Computed values

InZn₂PdSr (Imm2, #44) was studied in DFT-r2SCAN, where its imaginary part of the interband dielectric function at 0.5 eV equals 70, its imaginary part of the interband dielectric function at 0.75 eV equals 51, its imaginary part of the interband dielectric function at 1 eV equals 47, its imaginary part of the interband dielectric function at 1.25 eV equals 31, its imaginary part of the interband dielectric function at 1.5 eV equals 25 and its imaginary part of the interband dielectric function at 2 eV equals 10.
Nb₄C₂SbP (P6̄m2, #187) was studied in DFT-r2SCAN, where its imaginary part of the interband dielectric function at 0.5 eV equals 54, its imaginary part of the interband dielectric function at 0.75 eV equals 38, its imaginary part of the interband dielectric function at 1 eV equals 33, its imaginary part of the interband dielectric function at 1.25 eV equals 40, its imaginary part of the interband dielectric function at 1.5 eV equals 33 and its imaginary part of the interband dielectric function at 2 eV equals 22.
PtEu₂Si₃ (P6/mmm, #191) was studied in DFT-r2SCAN, where its imaginary part of the interband dielectric function at 0.5 eV equals 47, its imaginary part of the interband dielectric function at 0.75 eV equals 32, its imaginary part of the interband dielectric function at 1 eV equals 20, its imaginary part of the interband dielectric function at 1.25 eV equals 14, its imaginary part of the interband dielectric function at 1.5 eV equals 13 and its imaginary part of the interband dielectric function at 2 eV equals 11.
Ca4GaSi3 (Pmm2) was studied in DFT-r2SCAN, where its imaginary part of the interband dielectric function at 3 eV equals 12 and its imaginary part of the interband dielectric function at 5 eV equals 7.1.